CsMoBr₆ (R-3m) by HSEsol -> total spin moment 1.00 μB/formula unit
TiOsAs (P4/nmm) by r²SCAN+rVV10 -> magnetic moment 0.00 μB/formula unit
CrCo₂Ir (Amm2) by r²SCAN -> total magnetic moment 0.9 μB/formula unit
La₂Ni₂Cd₃ (Cmmm) by r²SCAN -> net magnetic moment 0.00 μB per formula unit